Simulation summary

| Formula | Space group | Case | Functional | Density of states within about 0.2 eV of the Fermi level [states/eV per atom] |
|---|---|---|---|---|
| CuTa2W5 | Pm | on the lattice of TiTa2W5 | HSE03 | 0.482 |